PET-OMAD-S (machine-learned potential) gives Ca₂MgSbAs (Cmc2₁) a unit-cell volume (Z = 4) of 526.6 Å³.
DFT (PBEsol) predicts that TiRu₄Ge₃ (Pmmm) has a unit cell volume (8 atoms) of 108.6 Å³.
r2SCAN meta-GGA gives Ag₂B (Pnnm) (remark: doubtful: it relaxed to a cell whose proportions differ from the given one's by over 8%) a unit cell volume (Z = 2) of 91.45 Å³ and a volume per atom of 15.24 Å³.
PET-OMat-S (machine-learned potential) gives In₂AlGaSe₆ (P1) a volume of the unit cell of 285.6 Å³ and a number of formula units Z of 1.
MACE-MPA-0 (machine-learned potential) gives Ta₄Ru₂NiPdSn₄ (I4̄) a unit cell volume (24 atoms) of 464.2 Å³.
r²SCAN+U predicts that MgMn7O12 (Pa-3) has a unit-cell volume of 833.6 Å³, a number of atoms in the cell of 80 and a volume per atom of 10.42 Å³.
r2SCAN meta-GGA predicts that VNi4Al (C2/m) has a unit cell volume (12 atoms) of 134.4 Å³ and a volume per atom of 11.20 Å³.
r2SCAN meta-GGA predicts that CaCdS₂ (P4/mmm) has a unit-cell volume of 86.88 Å³, a number of formula units Z of 1 and a volume per atom of 21.72 Å³.
r2SCAN meta-GGA gives Mo₂GaN (Cmcm) a unit cell volume of 201.4 Å³ and a number of formula units Z of 4.
r2SCAN meta-GGA gives NpPd₂Si₂ (I4/mmm) (remark: not the ground state) a unit cell volume of 172.9 Å³ and a number of formula units Z of 2.
HSE06 hybrid DFT gives Cs₂AgBr (R3m) a cell volume V (hexagonal axes) of 649.4 Å³ and a number of formula units Z of 3.
r2SCAN meta-GGA gives LiCuBe₅ (P6̄m2) a unit cell volume of 63.07 Å³ and a number of formula units Z of 1.